Formula  Space group  System  Theory  Remark  Result  observed
La3YZr4O14  R-3m  -  DFT (r2SCAN)  -  distance to the convex hull 16 meV per atom; cohesive energy (E_coh) 7.36 eV atom⁻¹; theoretical density 5.87 g/cm³  -
fcc Au (110) contact on cubic ZrO2 (110)  -  -  r2SCAN+rVV10 with HSE06 band edges  this method failed a lab check: a barrier's change between two metals on one substrate  Schottky barrier Φn 2.12 eV; Schottky barrier Φp 2.87 eV  Au on ZrO2: Schottky barrier for electrons = 3.5 eV (ALD film on (100) Si, internal photoemission)
SrPdGe2Si  I4mm  (101) surface plane, half a layer of Sr termination above Ge  DFT (r2SCAN)  -  electron work function 2.71 eV  -
Zr6In2N  P4/mmm  +1% uniaxial strain parallel to [110]  WC  -  electronic density of states near the Fermi level (within about 0.2 eV) 1.021 states/eV per atom  -
Pd8AuSn2  P-1  Al substituting for Sn, 1 in 6  HSE12  -  electronic density of states near the Fermi level (within about 0.4 eV) 0.270 states/eV per atom  -
La3Au2N  Cmcm  -  DFT (r2SCAN)  -  shear modulus μ 15.5 GPa; tensile modulus 43.2 GPa; Poisson coefficient 0.39; theoretical density 8.72 g/cm³; bulk modulus 65.3 GPa; Ranganathan–Ostoja-Starzewski anisotropy index 3.1  -
MgIrGe  P-62m  -  DFT (r2SCAN)  -  mean Bader atomic volume of magnesium 5.5 Å^3; mean Bader atomic volume of iridium 23.7 Å^3; mean Bader atomic volume of germanium 18.5 Å^3  -
a-SrTiO (atomic ratio Sr:Ti:O = 20:20:60)  -  As at the Ti position, mean across sites  hybrid DFT (HSE06)  this method failed its lab check; a learned potential made the glass  U_eff = E(q+1) + E(q−1) − 2E(q) at q = 0 -1.67 eV  -
RbNa3WO5  C2/m  -  DFT (r2SCAN)  -  cohesive energy including spin-orbit coupling 4.73 eV atom⁻¹  -
RbBaCrCl6  P-31c  -  r2SCAN+U+rVV10  -  atomic volume 30.9 Å^3/atom  -
La4Pd3Sn  Pmm2  interstitial S  DFT (r2SCAN)  -  binding energy Eb of one inserted S atom 2.90 eV; volume occupied by a single inserted S atom 18.8 Å^3; total magnetic moment of the cell with one extra S atom relative to the pristine cell 0.00 μ_B  -
Ca15Sc(AsO3)(SeO3)15  P1  -  r2SCANh  -  atomic volume 13.9 Å^3/atom  -
BaSrAu2Ga2  P-3m1  -  DFT (r2SCAN)  -  DOS at the Fermi level 0.81 per eV per atom  -
NaAlSe2  I4/mcm  -  hybrid DFT (HSE06)  -  calculated minimum direct energy gap 3.60 eV; calculated band gap with SOC 3.29 eV  -
LiLaZn2Ge2  P-3m1  -  DFT (r2SCAN)  -  optical dielectric constant (real part, 633 nm) 7.7; imaginary part of the relative permittivity at 633 nm 20  -
BaSr2  I4/mmm  -  DFT (r2SCAN)  -  smallest strontium–strontium separation d_min 4.30 Å; smallest barium–barium separation d_min 4.39 Å  -